Simulation summary

Crystal	Space group	Case	Method	Result
CsSmMnSe3	Cmcm, no. 63	absolute temperature 600 K	r2SCAN+rVV10	cubic anharmonic force as a percentage of the harmonic force at classical thermal displacements 30; percentage contribution of four-phonon processes to the scattering of heat-carrying phonons 23; percent of lattice heat conduction due to interband phonon tunneling 14
Zn2Si2AsP3	C2	at 600 K	DFT (r2SCAN)	cubic anharmonic force as a percentage of the harmonic force at classical thermal displacements 22; percentage contribution of four-phonon processes to the scattering of heat-carrying phonons 11; percent of lattice heat conduction due to interband phonon tunneling 1
Mn2Ti3O8	C2/m, no. 12	absolute temperature 300 K	r2SCAN+U	cubic anharmonic force as a percentage of the harmonic force at classical thermal displacements 14; percentage contribution of four-phonon processes to the scattering of heat-carrying phonons 11; percent of lattice heat conduction due to interband phonon tunneling 17
CuZnCr4Se8	F-43m, no. 216	absolute temperature 600 K	DFT (r2SCAN)	cubic anharmonic force as a percentage of the harmonic force at classical thermal displacements 26; percentage contribution of four-phonon processes to the scattering of heat-carrying phonons 11; percent of lattice heat conduction due to interband phonon tunneling 5
LaBiO4	P2_1/c, no. 14	absolute temperature 600 K	DFT (r2SCAN)	cubic anharmonic force as a percentage of the harmonic force at classical thermal displacements 22; percentage contribution of four-phonon processes to the scattering of heat-carrying phonons 11; percent of lattice heat conduction due to interband phonon tunneling 24
Er2SiO5	P21/c	at 600 K	DFT (r2SCAN)	cubic anharmonic force as a percentage of the harmonic force at classical thermal displacements 19; percentage contribution of four-phonon processes to the scattering of heat-carrying phonons 19; percent of lattice heat conduction due to interband phonon tunneling 38
Ba5SrS6	C2/m	at 600 K	r2SCAN+rVV10	cubic anharmonic force as a percentage of the harmonic force at classical thermal displacements 27; percentage contribution of four-phonon processes to the scattering of heat-carrying phonons 11
LiLa2FeO6	R-3, no. 148	absolute temperature 300 K	r2SCAN+U	cubic anharmonic force as a percentage of the harmonic force at classical thermal displacements 14; percentage contribution of four-phonon processes to the scattering of heat-carrying phonons 14; percent of lattice heat conduction due to interband phonon tunneling 14
Ti5Si4	P4_12_12, no. 92	absolute temperature 300 K	DFT (r2SCAN)	cubic anharmonic force as a percentage of the harmonic force at classical thermal displacements 13; percentage contribution of four-phonon processes to the scattering of heat-carrying phonons 2; percent of lattice heat conduction due to interband phonon tunneling 4
wurtzite-derived Mg2PN3	-	absolute temperature 600 K	DFT (r2SCAN)	cubic anharmonic force as a percentage of the harmonic force at classical thermal displacements 18; percentage contribution of four-phonon processes to the scattering of heat-carrying phonons 11; percent of lattice heat conduction due to interband phonon tunneling 6
FeGaTeO6	P-31c, no. 163	absolute temperature 600 K	r2SCAN+U	cubic anharmonic force as a percentage of the harmonic force at classical thermal displacements 18; percentage contribution of four-phonon processes to the scattering of heat-carrying phonons 6; percent of lattice heat conduction due to interband phonon tunneling 13
Sm2Be2GeO7	P-42_1m, no. 113	absolute temperature 300 K	DFT (r2SCAN)	cubic anharmonic force as a percentage of the harmonic force at classical thermal displacements 15; percentage contribution of four-phonon processes to the scattering of heat-carrying phonons 4; percent of lattice heat conduction due to interband phonon tunneling 6
Nd3Si2S8I	C2/c, no. 15	absolute temperature 600 K	DFT (r2SCAN)	cubic anharmonic force as a percentage of the harmonic force at classical thermal displacements 22; percentage contribution of four-phonon processes to the scattering of heat-carrying phonons 19; percent of lattice heat conduction due to interband phonon tunneling 42
Mg2GaVO6	R3, no. 146	absolute temperature 300 K	DFT (r2SCAN)	cubic anharmonic force as a percentage of the harmonic force at classical thermal displacements 15; percentage contribution of four-phonon processes to the scattering of heat-carrying phonons 24; percent of lattice heat conduction due to interband phonon tunneling 12
La6MgGe2S14	P3, no. 143	absolute temperature 600 K	DFT (r2SCAN)	cubic anharmonic force as a percentage of the harmonic force at classical thermal displacements 24; percentage contribution of four-phonon processes to the scattering of heat-carrying phonons 6; percent of lattice heat conduction due to interband phonon tunneling 23
SrSc2Si3O10	P2_1/m, no. 11	absolute temperature 600 K	DFT (r2SCAN)	cubic anharmonic force as a percentage of the harmonic force at classical thermal displacements 20; percentage contribution of four-phonon processes to the scattering of heat-carrying phonons 12; percent of lattice heat conduction due to interband phonon tunneling 26
Cu2FeSn3S8	R-3m, no. 166	absolute temperature 300 K	DFT (r2SCAN)	cubic anharmonic force as a percentage of the harmonic force at classical thermal displacements 19; percentage contribution of four-phonon processes to the scattering of heat-carrying phonons 13; percent of lattice heat conduction due to interband phonon tunneling 7
hafnium titanate	P2_12_12, no. 18	absolute temperature 600 K	DFT (r2SCAN)	cubic anharmonic force as a percentage of the harmonic force at classical thermal displacements 20; percentage contribution of four-phonon processes to the scattering of heat-carrying phonons 14; percent of lattice heat conduction due to interband phonon tunneling 31
lithium orthotantalate	P2/c, no. 13	absolute temperature 300 K	DFT (r2SCAN)	cubic anharmonic force as a percentage of the harmonic force at classical thermal displacements 16; percentage contribution of four-phonon processes to the scattering of heat-carrying phonons 11; percent of lattice heat conduction due to interband phonon tunneling 17
CaPdF6	P-31c	at 300 K	DFT (r2SCAN)	cubic anharmonic force as a percentage of the harmonic force at classical thermal displacements 17; percentage contribution of four-phonon processes to the scattering of heat-carrying phonons 22; percent of lattice heat conduction due to interband phonon tunneling 21
yttrium oxycyanamide	P-3m1, no. 164	absolute temperature 300 K	DFT (r2SCAN)	cubic anharmonic force as a percentage of the harmonic force at classical thermal displacements 16; percentage contribution of four-phonon processes to the scattering of heat-carrying phonons 17; percent of lattice heat conduction due to interband phonon tunneling 3
Ba2Cu2Cd2S5	C2/m, no. 12	absolute temperature 300 K	DFT (r2SCAN)	cubic anharmonic force as a percentage of the harmonic force at classical thermal displacements 25; percentage contribution of four-phonon processes to the scattering of heat-carrying phonons 15; percent of lattice heat conduction due to interband phonon tunneling 9
LiMn3(HSeO3)6(SeO3)2	R-3, no. 148	absolute temperature 300 K	r2SCAN+U	cubic anharmonic force as a percentage of the harmonic force at classical thermal displacements 17
YCrOTe2	C2/m	at 300 K	DFT (r2SCAN)	cubic anharmonic force as a percentage of the harmonic force at classical thermal displacements 18; percentage contribution of four-phonon processes to the scattering of heat-carrying phonons 6; percent of lattice heat conduction due to interband phonon tunneling 4
MnTaO4	P-1, no. 2	absolute temperature 600 K	r2SCAN+U	cubic anharmonic force as a percentage of the harmonic force at classical thermal displacements 20; percentage contribution of four-phonon processes to the scattering of heat-carrying phonons 8; percent of lattice heat conduction due to interband phonon tunneling 15
NaTmS2	R-3m, no. 166	absolute temperature 600 K	DFT (r2SCAN)	cubic anharmonic force as a percentage of the harmonic force at classical thermal displacements 28; percentage contribution of four-phonon processes to the scattering of heat-carrying phonons 16; percent of lattice heat conduction due to interband phonon tunneling 6
MgFeIrO6	P-31c, no. 163	absolute temperature 600 K	r2SCAN+U	cubic anharmonic force as a percentage of the harmonic force at classical thermal displacements 24; percentage contribution of four-phonon processes to the scattering of heat-carrying phonons 8; percent of lattice heat conduction due to interband phonon tunneling 16
A-type yttrium oxide	-	absolute temperature 300 K	DFT (r2SCAN)	cubic anharmonic force as a percentage of the harmonic force at classical thermal displacements 14; percentage contribution of four-phonon processes to the scattering of heat-carrying phonons 13; percent of lattice heat conduction due to interband phonon tunneling 6
Sr2MgBiSb	Cmc21	at 300 K	r2SCAN+rVV10	cubic anharmonic force as a percentage of the harmonic force at classical thermal displacements 18; percentage contribution of four-phonon processes to the scattering of heat-carrying phonons 12; percent of lattice heat conduction due to interband phonon tunneling 5
NbS4	C2/c, no. 15	absolute temperature 300 K	r2SCAN+rVV10	cubic anharmonic force as a percentage of the harmonic force at classical thermal displacements 16; percentage contribution of four-phonon processes to the scattering of heat-carrying phonons 12; percent of lattice heat conduction due to interband phonon tunneling 3
PdSe6Br2	P-1, no. 2	absolute temperature 300 K	r2SCAN+rVV10	cubic anharmonic force as a percentage of the harmonic force at classical thermal displacements 19; percentage contribution of four-phonon processes to the scattering of heat-carrying phonons 11; percent of lattice heat conduction due to interband phonon tunneling 6
suredaite (PbSnS3)	-	absolute temperature 600 K	r2SCAN+rVV10	cubic anharmonic force as a percentage of the harmonic force at classical thermal displacements 24; percentage contribution of four-phonon processes to the scattering of heat-carrying phonons 15; percent of lattice heat conduction due to interband phonon tunneling 22